Simulation summary

B2SeS2 (I4_1md) | r²SCAN | V_zz(B): -0.44 ×10²¹ V/m² | boron electric field gradient (EFG) asymmetry parameter: 0.87 | size of the B NMR quadrupolar coupling C_Q: 0.431 MHz | highest nuclear quadrupole resonance frequency of boron: 0.241 MHz | V_zz(Se): -34.7 ×10²¹ V/m² | selenium electric field gradient (EFG) asymmetry parameter: 0.81
MgTa2O6 (P321), at 600 K | r²SCAN | phonon frequency at 50% of cumulative κ_lat (grain size 100 nm): 67 1/cm | phonon frequency at 90% of cumulative κ_lat (grain size 100 nm): 226 1/cm